First-principles data

compound, space group, functional, direct-transition absorption onset at α = 1 × 10⁴ cm⁻¹ [eV], calculated optical absorption onset relative to Eg [eV], direct-transition absorption onset at α = 10 × 10⁴ cm⁻¹ [eV], coefficient of direct absorption for 589 nm light [per μm], ideal PCE at 0.5 μm absorber thickness (direct transitions only) [%]
AgHgF4, I4/mcm, r2SCAN shifted to the HSE06 gap, 2.98, 0.02, 3.01, 0.00, 2.8
AuBrF6, P21, r2SCAN+rVV10 shifted to the HSE06 gap, 4.05, 0.12, 5.18, 0.00, 0.0
K3Na5Cl8, R-3m, r2SCAN+rVV10 shifted to the HSE06 gap, 6.47, 0.02, 7.17, 0.00, 0.0
KMoSbO6, Ima2, r2SCAN shifted to the HSE06 gap, 3.98, 0.06, 4.16, 0.00, 0.0
davanite (K2TiSi6O15), -, r2SCAN shifted to the HSE06 gap, 5.47, 0.20, 5.81, 0.00, 0.0
C13H11NO, P-1, r2SCAN+rVV10 shifted to the HSE06 gap, 4.20, 0.12, 4.22, 0.00, 0.0
Cs2CdCl3F, Immm, r2SCAN+rVV10 shifted to the HSE06 gap, 5.45, 0.51, 6.12, 0.00, 0.0
YInBr6, C2, r2SCAN+rVV10 shifted to the HSE06 gap, 3.91, 0.14, 4.12, 0.00, 0.1